crystal; space group; method; result
Ag2SeO3; P31m; rev-vdW-DF2; "volume of the unit cell 104.4 Å³; number of formula units Z 1"
Mo3Rh; Immm, orthorhombic; SG4; "unit cell volume 120.0 Å³; number of formula units Z 2; volume per atom 15.00 Å³"
Br2CrI4Mn2; C2/m, monoclinic; r²SCAN; "unit cell volume 604.1 Å³; number of formula units Z 2; volume per atom 33.56 Å³"
Ni5CuGa4; P4/mmm; N12; "volume of the conventional unit cell 117.0 Å³; number of formula units Z 1"
RbNa2CuSe2; I4/mmm; r2SCAN+rVV10; unit-cell volume (12 atoms) 355.7 Å³
Al2In4La3; C2/m, monoclinic; HSEsol; unit cell volume (18 atoms) 467.6 Å³
CuW5; Cmmm, orthorhombic; PET-OMat-S (machine-learned potential); volume of the conventional unit cell (12 atoms) 188.2 Å³
γ-MoNi3; -; MACE-MPA-0 (machine-learned potential); "unit cell volume 95.82 Å³; number of formula units Z 2"
In3Mg; R-3m, rhombohedral; PET-OMAD-S (machine-learned potential); "unit cell volume (hexagonal axes) 286.2 Å³; number of atoms in the cell 12; volume per atom 23.85 Å³"
CsScTe2; R-3m, rhombohedral; PBEsol; cell volume V (hexagonal axes, 12 atoms) 412.7 Å³
Ge2O8SiSn; C2, monoclinic; PBEsol; cell volume (24 atoms) 366.9 Å³
FeP3V4; P6_322, hexagonal; PBE; volume of the conventional unit cell (16 atoms) 195.4 Å³
CuInN2Rb; P-4m2, tetragonal; LDA; "volume of the conventional unit cell 94.43 Å³; number of formula units Z 1"
Ir5Sc2Ta3; P2_1/m, monoclinic; r²SCAN; cell volume V (40 atoms) 651.2 Å³
CdS3Sn2; I4/mmm, tetragonal; PBEsol; "unit cell volume 271.2 Å³; number of formula units Z 2"
Ge2KP3Si; Pmc2_1, orthorhombic; r²SCAN; "unit cell volume 350.7 Å³; number of atoms in the cell 14"